Simulation summary

crystal  space group  method  result
LaGaTeSe  Pm  r2SCAN  volume of the conventional unit cell (Z = 3) 330.0 Å³
La4Ni3O10  Cmce  r²SCAN+U  unit cell volume (Z = 4) 835.7 Å³